DFT results

Task: estimate the r²SCAN+rVV10 result for K2W3Mo3Te6 [P-6].
Answer: density 7.54 g/cm³, energy above competing phases -2 meV/atom and cohesive energy 4.77 eV/atom

Task: estimate the r²SCAN result for LaRhP [I41md].
Answer: density 7.32 g/cm³, energy above competing phases -19 meV/atom and states at Fermi level 0.53 per eV per atom